Simulation summary

With MACE-MPA-0 (machine-learned potential), we obtain for Cu2SnSTeSe (space group P21) a Voigt–Reuss–Hill shear modulus of 16.33 GPa, an aggregate Young's modulus Y (VRH) of 43.97 GPa, a maximum phonon frequency at Γ (simulation cell) of 264.2 cm⁻¹, a mixing energy relative to Cu<sub>2</sub>SnSSe<sub>2</sub> and Cu<sub>2</sub>SnSTe<sub>2</sub> in the Cmc21 structure of 3.027 meV atom⁻¹, an isotropic Poisson ratio (VRH) of 0.347 and a longitudinal wave velocity of the polycrystalline aggregate of 3.562 km s⁻¹.
With PET-OMAD-S (machine-learned potential), we obtain for Zr2TiGe2 (space group P4/mbm) a Voigt–Reuss–Hill shear modulus of 66.47 GPa, an aggregate Young's modulus Y (VRH) of 168.6 GPa, an elastic stiffness constant C<sub>11</sub> of 196.9 GPa, an elastic stiffness constant C<sub>12</sub> of 84.18 GPa, an elastic stiffness constant C<sub>13</sub> of 90.16 GPa and an elastic stiffness constant C<sub>33</sub> of 168.5 GPa.
Calculations on Ba4IrS6 (space group R-3c) with MACE-MPA-0 (machine-learned potential) yield a Voigt–Reuss–Hill shear modulus of 20.18 GPa, an aggregate Young's modulus Y (VRH) of 50.97 GPa, an elastic stiffness constant C<sub>11</sub> of 60.24 GPa, an elastic stiffness constant C<sub>12</sub> of 21.71 GPa, an elastic stiffness constant C<sub>13</sub> of 19.80 GPa and an elastic stiffness constant C<sub>33</sub> of 81.05 GPa.
Calculations on B<sub>2</sub>PN (space group R3m, rhombohedral) with PBEsol yield a Voigt–Reuss–Hill shear modulus of 184.7 GPa, an aggregate Young's modulus Y (VRH) of 433.9 GPa, an elastic stiffness constant C<sub>11</sub> of 438.6 GPa, an elastic stiffness constant C<sub>12</sub> of 98.57 GPa, an elastic stiffness constant C<sub>13</sub> of 82.43 GPa and an elastic stiffness constant C<sub>33</sub> of 613.6 GPa.
Calculations on Sc<sub>3</sub>Ru<sub>2</sub>Co (space group P4/mmm, tetragonal) with MACE-MPA-0 (machine-learned potential) yield a Voigt–Reuss–Hill shear modulus of 60.84 GPa, an aggregate Young's modulus Y (VRH) of 158.9 GPa, an elastic stiffness constant C<sub>11</sub> of 258.1 GPa, an elastic stiffness constant C<sub>12</sub> of 74.89 GPa, an elastic stiffness constant C<sub>13</sub> of 75.63 GPa and an elastic stiffness constant C<sub>33</sub> of 257.4 GPa.
With PBEsol, we obtain for CsScBiH (space group P3m1) a Voigt–Reuss–Hill shear modulus of 6.91 GPa, an aggregate Young's modulus Y (VRH) of 18.48 GPa, an elastic stiffness constant C<sub>11</sub> of 36.10 GPa, an elastic stiffness constant C<sub>12</sub> of 22.87 GPa and an elastic stiffness constant C<sub>13</sub> of 12.15 GPa.
Calculations on Mn3Co4 (space group I4mm) with MEAM (force field) yield a Voigt–Reuss–Hill shear modulus of 35.10 GPa, an aggregate Young's modulus Y (VRH) of 98.70 GPa, a ΔE (vs. I4/mmm phase) of 28.42 meV atom⁻¹, an isotropic Poisson ratio (VRH) of 0.406, a longitudinal wave velocity of the polycrystalline aggregate of 5.164 km s⁻¹ and a transverse sound velocity v<sub>t</sub> of the polycrystalline aggregate of 2.053 km s⁻¹.
With PET-OMAD-S (machine-learned potential), we obtain for Zr<sub>2</sub>Ir<sub>2</sub>BiSb (space group P-4m2, tetragonal) a Voigt–Reuss–Hill shear modulus of 51.70 GPa, an aggregate Young's modulus Y (VRH) of 138.1 GPa, an elastic stiffness constant C<sub>11</sub> of 214.3 GPa, an elastic stiffness constant C<sub>12</sub> of 99.96 GPa, an elastic stiffness constant C<sub>13</sub> of 107.2 GPa and an elastic stiffness constant C<sub>33</sub> of 202.3 GPa.